[optB88-vdW] sodium hydrogen selenide [P4mm]: CBM effective mass = 0.35 m0